Computed values

With r2SCAN with independent particles and G0W0's gap, we obtain for Sc2S3 [Fddd] (gap: G0W0, wavelength: 589, thickness: 500) a polarization anisotropy of the absorption onset of 0.34 eV, an absorption coefficient at 589 nm of 0.00 per μm, a photovoltaic efficiency limit for an absorber thickness of 500 nm of 2.3 % and an ion-clamped dielectric constant within the independent-particle approximation (IPA) of 6.35.
Calculations on Sr2HfS4 [Pbam] with PET-OMat-S (machine-learned potential) yield a lowest q = 0 optical phonon frequency ν_opt (minus sign if imaginary) of -32.21 cm^-1.